Computed values

Crystal	Symmetry	System	Functional	Remark	Result
Hf3O3N2	Cmc21	electrons	r2SCAN with spin–orbit coupling	-	S (300 K, doping 1e+18 cm⁻³) -656 μV K⁻¹; S (300 K, doping 1e+19 cm⁻³) -458 μV K⁻¹; S (300 K, doping 1e+20 cm⁻³) -265 μV K⁻¹; S (300 K, doping 1e+21 cm⁻³) -99 μV K⁻¹
Y4N2Te2Se	C2/m	holes	r2SCAN with spin–orbit coupling	The undoped crystal's own electrons and holes change the coefficient by 10 μV/K or more up to 10¹⁸ per cm³ at 600 K and up to 10¹⁹ at 900 K, and the second set's often at heavier doping and lower temperature too. Those values hang on the gap, and on giving electrons and holes the same relaxation time. r2SCAN usually makes a gap too narrow. HSE06 gives these bands a gap of 1.05 eV	S (300 K, doping 1e+18 cm⁻³) 489 μV K⁻¹; S (300 K, doping 1e+19 cm⁻³) 295 μV K⁻¹; S (300 K, doping 1e+20 cm⁻³) 125 μV K⁻¹; S (300 K, doping 1e+21 cm⁻³) 25 μV K⁻¹
Na4OBr2	I4/mmm	electrons as charge carriers	HSE06 with spin–orbit coupling	-	S (300 K, doping 1e+18 cm⁻³) -354 μV K⁻¹; S (300 K, doping 1e+19 cm⁻³) -169 μV K⁻¹; S (300 K, doping 1e+20 cm⁻³) -48 μV K⁻¹
LiBeBO3	P-1	electrons	HSE06 with spin–orbit coupling	-	S (300 K, doping 1e+18 cm⁻³) -440 μV K⁻¹; S (300 K, doping 1e+19 cm⁻³) -246 μV K⁻¹; S (300 K, doping 1e+20 cm⁻³) -89 μV K⁻¹; S (300 K, doping 1e+21 cm⁻³) -38 μV K⁻¹
KAuSe	Cmcm	electrons as charge carriers	HSE06 with spin–orbit coupling	-	S (300 K, doping 1e+18 cm⁻³) -447 μV K⁻¹; S (300 K, doping 1e+19 cm⁻³) -253 μV K⁻¹; S (300 K, doping 1e+20 cm⁻³) -91 μV K⁻¹; S (300 K, doping 1e+21 cm⁻³) -32 μV K⁻¹
In6S7	P2_1/m	positive charge carriers (holes)	r2SCAN with spin–orbit coupling	The undoped crystal's own electrons and holes change the coefficient by 10 μV/K or more up to 10¹⁸ per cm³ at 600 K and up to 10¹⁹ at 900 K, and the second set's often at heavier doping and lower temperature too. Those values, of which some even have their sign reversed, hang on the gap, and on giving electrons and holes the same relaxation time. r2SCAN usually makes a gap too narrow. HSE06 gives these bands a gap of 0.81 eV	S (300 K, doping 1e+18 cm⁻³) 406 μV K⁻¹; S (300 K, doping 1e+19 cm⁻³) 216 μV K⁻¹; S (300 K, doping 1e+20 cm⁻³) 73 μV K⁻¹
Ca2Mg2As2O	I4/mmm	electrons as charge carriers	r2SCAN with spin–orbit coupling	-	S (300 K, doping 1e+18 cm⁻³) -359 μV K⁻¹; S (300 K, doping 1e+19 cm⁻³) -174 μV K⁻¹; S (300 K, doping 1e+20 cm⁻³) -52 μV K⁻¹
BaSi7P10	P1	holes	HSE06 with spin–orbit coupling	-	S (300 K, doping 1e+18 cm⁻³) 588 μV K⁻¹; S (300 K, doping 1e+19 cm⁻³) 391 μV K⁻¹; S (300 K, doping 1e+20 cm⁻³) 202 μV K⁻¹; S (300 K, doping 1e+21 cm⁻³) 47 μV K⁻¹
InP5	Pmc2_1	positive charge carriers (holes)	HSE06 with spin–orbit coupling	-	S (300 K, doping 1e+18 cm⁻³) 518 μV K⁻¹; S (300 K, doping 1e+19 cm⁻³) 322 μV K⁻¹; S (300 K, doping 1e+20 cm⁻³) 138 μV K⁻¹; S (300 K, doping 1e+21 cm⁻³) 62 μV K⁻¹
β-BaZn2As2	-	electrons as charge carriers	HSE06 with spin–orbit coupling	-	S (300 K, doping 1e+18 cm⁻³) -353 μV K⁻¹; S (300 K, doping 1e+19 cm⁻³) -168 μV K⁻¹; S (300 K, doping 1e+20 cm⁻³) -48 μV K⁻¹
TaSiAs	P4/nmm	holes	r2SCAN with spin–orbit coupling	The undoped crystal's own electrons and holes change the coefficient by 10 μV/K or more up to 10²¹ per cm³ at 300 K, up to 10²¹ at 600 K and up to 10²¹ at 900 K, and the second set's often at heavier doping and lower temperature too. Those values hang on the overlap, and on giving electrons and holes the same relaxation time. r2SCAN can close a real gap. HSE06 gives these bands no gap	S (300 K, doping 1e+18 cm⁻³) 4 μV K⁻¹; S (300 K, doping 1e+19 cm⁻³) 4 μV K⁻¹; S (300 K, doping 1e+20 cm⁻³) 6 μV K⁻¹; S (300 K, doping 1e+21 cm⁻³) 15 μV K⁻¹
GaSnSbO6	P-31c	positive charge carriers (holes)	r2SCAN with spin–orbit coupling	The holes are so heavy that they may hop rather than move in bands, which the calculation assumes	S (300 K, doping 1e+18 cm⁻³) 874 μV K⁻¹; S (300 K, doping 1e+19 cm⁻³) 676 μV K⁻¹; S (300 K, doping 1e+20 cm⁻³) 478 μV K⁻¹; S (300 K, doping 1e+21 cm⁻³) 284 μV K⁻¹
SrCuScSe2S	Cmcm	electrons	r2SCAN with spin–orbit coupling	The undoped crystal's own electrons and holes change the coefficient by 10 μV/K or more up to 10¹⁸ per cm³ at 900 K, and the second set's often at heavier doping and lower temperature too. Those values hang on the gap, and on giving electrons and holes the same relaxation time. r2SCAN usually makes a gap too narrow. HSE06 gives these bands a gap of 1.57 eV	S (300 K, doping 1e+18 cm⁻³) -452 μV K⁻¹; S (300 K, doping 1e+19 cm⁻³) -259 μV K⁻¹; S (300 K, doping 1e+20 cm⁻³) -99 μV K⁻¹; S (300 K, doping 1e+21 cm⁻³) -33 μV K⁻¹
1T-HfTe2	P-3m1	electrons as charge carriers	HSE06 with spin–orbit coupling	-	S (300 K, doping 1e+18 cm⁻³) -23 μV K⁻¹; S (300 K, doping 1e+19 cm⁻³) -23 μV K⁻¹; S (300 K, doping 1e+20 cm⁻³) -27 μV K⁻¹; S (300 K, doping 1e+21 cm⁻³) -38 μV K⁻¹
TiSiO4	F-43m	electrons as charge carriers	r2SCAN with spin–orbit coupling	-	S (300 K, doping 1e+18 cm⁻³) -754 μV K⁻¹; S (300 K, doping 1e+19 cm⁻³) -556 μV K⁻¹; S (300 K, doping 1e+20 cm⁻³) -358 μV K⁻¹; S (300 K, doping 1e+21 cm⁻³) -171 μV K⁻¹
In2GeS4	C2/m	positive charge carriers (holes)	HSE06 with spin–orbit coupling	-	S (300 K, doping 1e+18 cm⁻³) 533 μV K⁻¹; S (300 K, doping 1e+19 cm⁻³) 336 μV K⁻¹; S (300 K, doping 1e+20 cm⁻³) 156 μV K⁻¹; S (300 K, doping 1e+21 cm⁻³) 44 μV K⁻¹